{"compound": "chalcopyrite ZnSnAs2", "method": "optPBE-vdW", "volume of the unit cell [Å³]": 427.8, "number of formula units Z": 4}
{"compound": "hexagonal Ca3Rh9Sn3Si2", "space_group": "P-62m, hexagonal", "method": "r2SCAN", "conventional cell volume (Z = 1) [Å³]": 287.0, "volume per atom [Å³]": 16.88}